{"compound": "ordered In0.75Al0.25As0.75Sb0.25", "space_group": "R3m, #160", "method": "r2SCAN meta-GGA", "lowest optical phonon at the zone centre (negative if imaginary) [cm⁻¹]": 33.76, "mean lattice thermal conductivity at 300 K [W/(m K)]": 12.43, "lattice thermal conductivity across the c axis at 300 K [W/(m K)]": 14.30, "mean lattice thermal conductivity at 300 K with a single isotope of each element [W/(m K)]": 12.46}
{"compound": "ordered Sn0.625Si0.375", "space_group": "P-43m, #215", "method": "SOGGA", "lowest optical phonon at the zone centre (negative if imaginary) [cm⁻¹]": 45.00}
{"compound": "SnAg2BaS2Te2", "space_group": "C2, #5", "method": "DFT (PBEsol)", "lowest optical phonon at the zone centre (negative if imaginary) [cm⁻¹]": -42.30}
{"compound": "Cu2PS4", "space_group": "I-42m, #121", "method": "r2SCAN meta-GGA", "lowest optical phonon at the zone centre (negative if imaginary) [cm⁻¹]": 88.57}
{"compound": "RbNaTe", "space_group": "P-62m, #189", "method": "DFT (PBEsol)", "lowest optical phonon at the zone centre (negative if imaginary) [cm⁻¹]": -57.53}
{"compound": "Sn2ZrS6", "space_group": "R-3, #148", "method": "MACE-MPA-0+D3(BJ) (machine-learned potential)", "lowest optical phonon at the zone centre (negative if imaginary) [cm⁻¹]": 49.58}
{"compound": "MoW2Ta3", "space_group": "P4/mmm, #123", "method": "rev-vdW-DF2", "lowest optical phonon at the zone centre (negative if imaginary) [cm⁻¹]": 66.62}
{"compound": "ZnPdMg5", "space_group": "P4/mmm, #123", "method": "DFT (PBEsol)", "lowest optical phonon at the zone centre (negative if imaginary) [cm⁻¹]": 93.37}